Computed values

formula; symmetry; system; method; remark; result
C14 Laves phase Cu3Mg2Si; -; Sn at infinite dilution; r2SCAN meta-GGA; it replaces Si; "enthalpy of solution at saturation 0.27 eV; volume change of the host lattice 12.2 Å³ per solute atom"
orthorhombic CuSn2Sr; Cmcm; Bi at infinite dilution; r2SCAN meta-GGA; it replaces Sn; "enthalpy of solution at saturation 0.36 eV; volume change of the host lattice 6.6 Å³ per solute atom"
cubic AgCu7; Fm-3m; Zn at infinite dilution; r2SCAN meta-GGA; it replaces Ag; "enthalpy of solution at saturation -0.53 eV; volume change of the host lattice -4.6 Å³ per solute atom"
Y5Si4; Pnma; dilute Au solute; r2SCAN meta-GGA; it replaces Si; "enthalpy of solution at saturation 0.08 eV; volume change of the host lattice 4.6 Å³ per solute atom"
α-stannous oxide; -; Si at infinite dilution; r²SCAN+rVV10; it replaces Sn; "enthalpy of solution at saturation 3.65 eV; volume change of the host lattice -9.0 Å³ per solute atom; vacancy–solute binding energy at the most strongly binding neighbor site 1.66 eV"
cubic NTi3Zn; Pm-3m; Te at infinite dilution; r2SCAN meta-GGA; it replaces Zn; "enthalpy of solution at saturation 2.14 eV; volume change of the host lattice 4.6 Å³ per solute atom"
rhombohedral Al12Eu2Mn5; R-3m; Sb at infinite dilution; r2SCAN meta-GGA; it replaces Al; "enthalpy of solution at saturation 2.13 eV; volume change of the host lattice 8.3 Å³ per solute atom"
tetragonal BaNb7O9; P4/mmm; Sc at infinite dilution; r2SCAN meta-GGA; it replaces Nb; "enthalpy of solution at saturation 0.90 eV; volume change of the host lattice 2.3 Å³ per solute atom"
orthorhombic Ir3O8Ru; Immm; Co at infinite dilution; r2SCAN meta-GGA; it replaces Ru; "enthalpy of solution at saturation 0.36 eV; volume change of the host lattice -5.3 Å³ per solute atom"
cubic Cu3Mn; Pm-3m; Se at infinite dilution; r2SCAN meta-GGA; it replaces Cu; "enthalpy of solution at saturation 1.72 eV; volume change of the host lattice 6.2 Å³ per solute atom"
type-I clathrate Ba4Si23; -; Sn at infinite dilution; r2SCAN meta-GGA; it replaces Ba; "enthalpy of solution at saturation -0.42 eV; volume change of the host lattice -7.5 Å³ per solute atom"
tetragonal GaHf2; I4/mcm; Mn at infinite dilution; r2SCAN meta-GGA; it replaces Ga; "enthalpy of solution at saturation 0.49 eV; volume change of the host lattice -0.5 Å³ per solute atom; solute magnetic moment 3.2 μB"
orthorhombic NiPd2Te2; Ibam; Mn at infinite dilution; r2SCAN meta-GGA; it replaces Pd; "enthalpy of solution at saturation 0.43 eV; volume change of the host lattice 2.0 Å³ per solute atom; solute magnetic moment 3.9 μB"
V2C; P-3m1; dilute Al solute; r2SCAN meta-GGA; it replaces V; "enthalpy of solution at saturation 1.59 eV; volume change of the host lattice 1.2 Å³ per solute atom"
hexagonal Al3C5Hf3; P63/mmc; Si at infinite dilution; r2SCAN meta-GGA; it replaces Al; "enthalpy of solution at saturation 0.63 eV; volume change of the host lattice -2.2 Å³ per solute atom"
MnAl6; Cmcm; dilute Sn solute; r2SCAN meta-GGA; it replaces Al; "enthalpy of solution at saturation 0.89 eV; volume change of the host lattice 7.2 Å³ per solute atom"
monoclinic MgN6Zr5; C2/m; dilute O atom occupying a N lattice site; r2SCAN meta-GGA; -; "enthalpy of solution at saturation 1.35 eV; volume change of the host lattice 0.0 Å³ per solute atom"
hexagonal RhSnZr; P-62c; Ta at infinite dilution; r2SCAN meta-GGA; it replaces Zr; "enthalpy of solution at saturation 0.76 eV; volume change of the host lattice -4.2 Å³ per solute atom"
tetragonal Hf3Te2; I4/mmm; V at infinite dilution; r²SCAN+rVV10; it replaces Hf; "enthalpy of solution at saturation 0.41 eV; volume change of the host lattice -2.9 Å³ per solute atom; solute magnetic moment 1.8 μB"